Simulation summary

At the r²SCAN level, AlAg₂Ca₈ in C2/m shows an energy above hull (E_hull) of 72 meV/atom, a cohesive energy of the solid of 2.48 eV/atom, an electronic DOS g(EF) of 0.60 per eV per atom, an unrenormalised electronic heat capacity coefficient of 15.6 mJ/(mol K²) and a ρ_calc of 2.57 g/cc.
According to r²SCAN, Cu₂RhMg₃ in P3̄m1 has an energy above hull (E_hull) of 60 meV/atom, a cohesive energy of the solid of 3.28 eV/atom, an electronic DOS g(EF) of 0.36 per eV per atom, an unrenormalised electronic heat capacity coefficient of 5.16 mJ/(mol K²) and a ρ_calc of 5.59 g/cc.
According to r²SCAN, Zn₆AgHf₂ in P6/mmm has an energy above hull (E_hull) of 43 meV/atom, a cohesive energy of the solid of 2.89 eV/atom, an electronic DOS g(EF) of 0.47 per eV per atom, an unrenormalised electronic heat capacity coefficient of 9.90 mJ/(mol K²), a ρ_calc of 9.77 g/cc and a ΔEf with SOC of -0.172 eV/atom.
At the r²SCAN level, GaNi₄Sr₂Ge₃ in P4̄m2 shows an energy above hull (E_hull) of 38 meV/atom, a cohesive energy of the solid of 4.14 eV/atom, an electronic DOS g(EF) of 0.62 per eV per atom, an unrenormalised electronic heat capacity coefficient of 14.7 mJ/(mol K²) and a ρ_calc of 6.70 g/cc.
According to r²SCAN, ThCr2Si2-type Ni₂PrAs₂ has an energy above hull (E_hull) of 22 meV/atom, an electronic DOS g(EF) of 0.39 per eV per atom, an unrenormalised electronic heat capacity coefficient of 4.65 mJ/(mol K²) and a ρ_calc of 8.03 g/cc.
According to r²SCAN, Sn₂AgSr₃ in Pnma has an energy above hull (E_hull) of 37 meV/atom, a cohesive energy of the solid of 3.09 eV/atom, an electronic DOS g(EF) of 0.76 per eV per atom, an unrenormalised electronic heat capacity coefficient of 10.74 mJ/(mol K²), a ρ_calc of 4.89 g/cc and a ΔEf with SOC of -0.632 eV/atom.
At the r²SCAN level, Al₂GaSc₆ in P4₂/mnm shows an energy above hull (E_hull) of 65 meV/atom, a cohesive energy of the solid of 4.17 eV/atom, an electronic DOS g(EF) of 0.71 per eV per atom, an unrenormalised electronic heat capacity coefficient of 15.03 mJ/(mol K²) and a ρ_calc of 3.42 g/cc.
According to r²SCAN, Y7InS5 in Cmcm has an energy above hull (E_hull) of 3 meV/atom, a cohesive energy of the solid of 5.42 eV/atom, an electronic DOS g(EF) of 0.51 per eV per atom, an unrenormalised electronic heat capacity coefficient of 15.6 mJ/(mol K²) and a ρ_calc of 4.94 g/cc.